Ta4Pd (I4/mmm)
functional: HSE
unit cell volume: 174.2 Å³
number of formula units Z: 2

NiAl2B2 (P4/mbm)
functional: r²SCAN
unit cell volume: 96.38 Å³
number of formula units Z: 2